DFT results

Au₃PtBa₂Ge₄ in P4̄m2
functional: DFT-r2SCAN
mean Ba Bader volume: 24.8 Å3
mean Pt Bader volume: 24.3 Å3
mean Au Bader volume: 25.0 Å3
mean Ge Bader volume: 18.7 Å3

La₄SiO₂ in Cmcm
functional: DFT-r2SCAN
mean La Bader volume: 24.6 Å3
mean Si Bader volume: 32.4 Å3
mean O Bader volume: 14.1 Å3

HgRbSb in P6₃/mmc
functional: r2SCAN+rVV10
mean Rb Bader volume: 29.8 Å3
mean Hg Bader volume: 34.8 Å3
mean Sb Bader volume: 43.6 Å3

LiSrBiCl6 in P-31c
functional: r2SCAN+rVV10
mean Li Bader volume: 4.1 Å3
mean Sr Bader volume: 18.7 Å3
mean Bi Bader volume: 20.3 Å3
mean Cl Bader volume: 33.4 Å3

MnYbF₅ in C2/c
functional: r2SCAN+U
mean Yb Bader volume: 12.4 Å3
mean Mn Bader volume: 9.8 Å3
mean F Bader volume: 16.2 Å3

GaZnMg₆ in Amm2
functional: DFT-r2SCAN
mean Mg Bader volume: 9.5 Å3
mean Zn Bader volume: 39.1 Å3
mean Ga Bader volume: 41.5 Å3

SrCu(TeO3)2 in C2/c
functional: r2SCAN+U
mean Sr Bader volume: 17.8 Å3
mean Cu Bader volume: 10.7 Å3
mean Te Bader volume: 18.9 Å3
mean O Bader volume: 16.6 Å3

Ga₃Ni₁₂Mo in P4/mmm
functional: DFT-r2SCAN
mean Mo Bader volume: 12.6 Å3
mean Ni Bader volume: 11.1 Å3
mean Ga Bader volume: 11.1 Å3

C₁₆H₁₂N₂O₅Zn in P2₁
functional: r2SCAN+rVV10
mean N Bader volume: 13.9 Å3
mean H Bader volume: 5.5 Å3
mean Zn Bader volume: 9.5 Å3
mean C Bader volume: 10.0 Å3
mean O Bader volume: 16.6 Å3

ZrLaSe₃ in Cmcm
functional: r2SCAN+rVV10
mean La Bader volume: 21.4 Å3
mean Zr Bader volume: 14.3 Å3
mean Se Bader volume: 29.7 Å3

Hf₄N in Pm3̄m
functional: DFT-r2SCAN
mean Hf Bader volume: 19.7 Å3
mean N Bader volume: 11.9 Å3

InIr₂Ca₂Ge₃ in Cm
functional: DFT-r2SCAN
mean Ca Bader volume: 13.4 Å3
mean Ir Bader volume: 24.3 Å3
mean In Bader volume: 22.7 Å3
mean Ge Bader volume: 19.8 Å3

AuMgCa in I4/mmm
functional: DFT-r2SCAN
mean Ca Bader volume: 15.4 Å3
mean Mg Bader volume: 9.9 Å3
mean Au Bader volume: 46.3 Å3

SnIn₃ in Immm
functional: DFT-r2SCAN
mean In Bader volume: 26.2 Å3
mean Sn Bader volume: 28.4 Å3

Ba₂N₂Te in C2/m
functional: r2SCAN+rVV10
mean Ba Bader volume: 27.5 Å3
mean N Bader volume: 16.6 Å3
mean Te Bader volume: 49.7 Å3

Sn₃Zr₄Sc₂N₃ in C2/c
functional: DFT-r2SCAN
mean Sc Bader volume: 10.6 Å3
mean Zr Bader volume: 14.7 Å3
mean Sn Bader volume: 28.7 Å3
mean N Bader volume: 13.4 Å3

IrMn₃Ta₂ in R3̄m
functional: DFT-r2SCAN
mean Ta Bader volume: 15.7 Å3
mean Mn Bader volume: 12.1 Å3
mean Ir Bader volume: 20.8 Å3

Li2TlNbS4 in I-42m
functional: DFT-r2SCAN
mean Li Bader volume: 4.2 Å3
mean Tl Bader volume: 29.8 Å3
mean Nb Bader volume: 14.1 Å3
mean S Bader volume: 34.6 Å3

BiCoLa₄ in C2/c
functional: DFT-r2SCAN
mean La Bader volume: 29.1 Å3
mean Co Bader volume: 27.9 Å3
mean Bi Bader volume: 44.6 Å3

Zn₃Ti₄Y₂N₃ in C2/c
functional: DFT-r2SCAN
mean Y Bader volume: 14.8 Å3
mean Ti Bader volume: 10.4 Å3
mean Zn Bader volume: 21.3 Å3
mean N Bader volume: 12.5 Å3

MnFeB in Pnma
functional: DFT-r2SCAN
mean Mn Bader volume: 9.6 Å3
mean Fe Bader volume: 9.9 Å3
mean B Bader volume: 9.1 Å3

SnPd₆Ba₂As in R3̄m
functional: DFT-r2SCAN
mean Ba Bader volume: 27.8 Å3
mean Pd Bader volume: 22.3 Å3
mean Sn Bader volume: 21.9 Å3
mean As Bader volume: 18.4 Å3

MnCoO₃ in C2/m
functional: r2SCAN+U
mean Co Bader volume: 9.2 Å3
mean Mn Bader volume: 6.8 Å3
mean O Bader volume: 11.4 Å3

Pt₂PdRh in P4/mmm
functional: DFT-r2SCAN
mean Rh Bader volume: 13.8 Å3
mean Pd Bader volume: 13.6 Å3
mean Pt Bader volume: 16.0 Å3